First-principles data

| formula | space group | case | theory | remark | result |
|---|---|---|---|---|---|
| Na<sub>3</sub>Cd<sub>2</sub>AsO<sub>6</sub> | C2/m | hydrogen at an interstitial site, in the growth regime where the defect forms most readily | r2SCAN with HSE06 band edges | further charges may be stable | defect formation energy at mid-gap 0.40 eV |
| ScBiSb2Se6 | - | neutral Sb vacancy (3-fold site) in a sheet, 20-atom cell, from the pure elements | PET-OMAD-S (machine-learned potential) | - | ΔE<sub>f</sub> 2.34 eV |